Calculated properties

compound & space group & case & theory & remark & result & expt. \\
\hline
orthorhombic AgNiCu4 & Amm2 & - & PBEsol & - & mass density 9.647 g/cm^3; mean nearest-neighbor separation 2.512 Å; a-axis length 3.653 Å; b-axis lattice constant 3.660 Å; unit-cell parameter c 10.84 Å; mean bond length at the Cu site for 12-fold coordination 2.573 Å & - \\
tetragonal beryllium molybdate & I-4 & - & r2SCAN & - & mass density 2.45 g/cm^3; ΔE vs. competing phases 13 meV atom⁻¹; cohesive energy of the solid 5.82 eV/atom & - \\
MgZr2Al & I4/mmm & - & r2SCAN & - & mass density 4.741 g/cm^3; mean nearest-neighbor separation 3.050 Å; a-axis length 4.405 Å; unit-cell parameter c 8.439 Å; mean bond length between the Mg site and its 12 nearest neighbours 3.071 Å & - \\
cubic BiMg6SbN & F-43m & (001) plane strained biaxially by +3% & r2SCAN & - & mass density 4.495 g/cm^3; mean nearest-neighbor separation 2.387 Å; minimum first-shell distance around Sb 3.144 Å; longest center-to-vertex distance in the Sb coordination polyhedron 3.254 Å; perpendicular strain ε_⊥ along the (001) normal -4.253 % & - \\
rhombohedral AlZn2Y4Cd & R-3m & - & r2SCAN & - & mass density 5.455 g/cm^3; mean nearest-neighbor separation 3.111 Å; a-axis length 5.125 Å; unit-cell parameter c 25.12 Å; mean bond length between the Cd site and its 14 nearest neighbours 3.356 Å & - \\
monoclinic YSbO4 & P2/c & - & r2SCAN & - & mass density 6.02 g/cm^3; cohesive energy of the solid 5.61 eV/atom & - \\
tetragonal Zr3B2 & P4/mbm & - & r2SCAN & - & mass density 6.460 g/cm^3; mean nearest-neighbor separation 2.282 Å; a-axis length 6.526 Å; unit-cell parameter c 3.565 Å; first-shell ⟨d⟩ at the Zr site 2.766 Å & - \\
cubic In2Dy6C & Fm-3m & - & r2SCAN & - & mass density 8.72 g/cm^3; ΔE vs. competing phases 1 meV atom⁻¹; Fermi-level density of states 0.83 per eV per atom & - \\
Hf0.54Zr0.46O1.15N0.567 glass & - & - & r2SCAN+rVV10 & a learned potential made the glass & ρ 7.81 g/cm^3 & - \\
ε-FeSi & P213 & - & r2SCAN+rVV10 & - & mass density 6.39 g/cm^3; ΔE vs. competing phases -26 meV atom⁻¹; cohesive energy of the solid 5.17 eV/atom; Fermi-level density of states 0.33 per eV per atom & density 6.16 g/cm³ (X-ray) \\
orthorhombic Tl4Pd11NiH3 & Pmmm & without spin polarization & r2SCAN & - & mass density 12.72 g/cm^3; cohesive energy of the solid 3.65 eV/atom; Fermi-level density of states 0.362 per eV per atom & - \\
Sr9Pb3O2 & P-3m1 & - & r2SCAN & - & mass density 5.51 g/cm^3; ΔE vs. competing phases 46 meV atom⁻¹; cohesive energy of the solid 3.46 eV/atom & - \\
monoclinic TiNi2S3 & P2_1/m & - & r2SCAN+rVV10 & - & mass density 4.30 g/cm^3 & - \\
tetragonal Co9EuSi2 & I4_1/amd & - & r2SCAN & - & mass density 8.26 g/cm^3; ΔE vs. competing phases 95 meV atom⁻¹; cohesive energy of the solid 4.65 eV/atom; Fermi-level density of states 0.88 per eV per atom & - \\
ilmenite-type zinc metagermanate & - & - & r2SCAN+U & - & mass density 6.26 g/cm^3 & - \\
monoclinic PbInI2Br & Cm & - & r2SCAN & - & mass density 5.201 g/cm^3; mean nearest-neighbor separation 3.113 Å; a-axis length 15.08 Å; b-axis lattice constant 4.637 Å; unit-cell parameter c 12.43 Å; angle β between the conventional lattice vectors a and c 105.5 deg & - \\
Fe2CrTi2O8 & Pc & - & r2SCAN+U & - & mass density 4.85 g/cm^3; ΔE vs. competing phases 65 meV atom⁻¹ & - \\
triclinic Ge2C & P-1 & - & r2SCAN & - & mass density 4.49 g/cm^3; ΔE vs. competing phases 60 meV atom⁻¹; cohesive energy of the solid 5.06 eV/atom; Fermi-level density of states 0.02 per eV per atom & - \\
tetragonal indium phosphide & P4/nmm & - & r2SCAN+D3(BJ) & - & mass density 5.484 g/cm^3; mean nearest-neighbor separation 2.664 Å; a-axis length 4.525 Å; unit-cell parameter c 4.312 Å; mean bond length between the P site and its 4 nearest neighbours 2.664 Å & InP (F-43m): density 4.787 g/cm³ (300 K) \\
orthorhombic Hg3Mg3Rb4Te8 & I222 & - & r2SCAN+rVV10 & - & mass density 5.27 g/cm^3; cohesive energy of the solid 2.60 eV/atom & - \\
hexagonal Mo3Zr2C5 & P-6m2 & - & LDA & - & mass density 8.14 g/cm^3; ΔE vs. competing phases 30 meV atom⁻¹; Fermi-level density of states 0.20 per eV per atom & - \\
monoclinic VTiO4 & C2/m & - & r2SCAN+U & - & mass density 3.84 g/cm^3; ΔE vs. competing phases 5 meV atom⁻¹ & - \\
orthorhombic Ni7Ge & Pmm2 & - & PBEsol & doubtful & mass density 9.377 g/cm^3 & - \\
amorphous Hf84La16 oxynitride with 49% N & - & - & r2SCAN+rVV10 & a learned potential made the glass & ρ 9.264 g/cm^3; Young's modulus 137.893 GPa; cation coordination number (mean) 5.921; average bond distance 2.209 Å; E_form -2.707 eV/atom & - \\